Task: estimate the r2SCAN meta-GGA result for CaNiSb (Pnma).
Answer: orbital-resolved DOS at EF for Ca 3d (eV⁻¹ per Ca atom) 0.28, orbital-resolved DOS at EF for Ni 3d (eV⁻¹ per Ni atom) 0.78, orbital-resolved DOS at EF for Sb 5s (eV⁻¹ per Sb atom) 0.019 and orbital-resolved DOS at EF for Sb 5p (eV⁻¹ per Sb atom) 0.45

Task: estimate the r2SCAN meta-GGA result for neutral V_O in Zr3O (R32) (site 6c at 0 0 0.21, O-rich).
Answer: defect formation energy 6.09 eV

Q: What does r2SCAN+rVV10 give for Nb3Al2C (110) [P4132] on TiAl3 (101) [I4/mmm]?
A: The interface separation energy is 3.45 J/m², the closest atomic contact across the interface is 2.00 Å and the contact potential is -0.19 eV.

Q: What does r2SCAN meta-GGA give for Sr3AlHO4 (I4/mcm)?
A: The enthalpy of formation is -2.76 eV per atom.

Q: What does r2SCAN meta-GGA give for ScZr3N4 (Pm-3m)?
A: The bulk modulus B is 254 GPa.

Task: estimate the r2SCAN meta-GGA result for Mg3PdO2(BO3)2 (C2/m).
Answer: energy offset between the first and second valence bands 0.30 eV

Q: What does r2SCAN meta-GGA give for Ba7VW8O32 (P1)?
A: The enthalpy of formation is -2.78 eV per atom.

Task: estimate the r2SCAN meta-GGA result for Hf(H2PO4)(PO4)·2H2O (P21).
Answer: powder d_eff 0.13 pm/V, max. d_SHG (all polarizations parallel) 0.27 pm/V and Miller's delta 0.043 pm/V

Task: estimate the HSE06 hybrid DFT result for B2 NiAl (Pm-3m) (-2% uniaxial strain along [110]) (remark: without LO-TO splitting).
Answer: ω_max(Γ) 307 cm-1

Task: estimate the rVV10 result for ZrTiSnS6 (Cm).
Answer: theoretical Eg (direct) 0.679 eV

Task: estimate the SevenNet-0 (machine-learned potential) result for MgIrZn2 (P4/mmm).
Answer: atomic volume 14.8 Å3/atom

Q: What does r2SCAN meta-GGA give for Sc6Mo7 (R-3m)?
A: The atomic volume is 19.0 Å3/atom.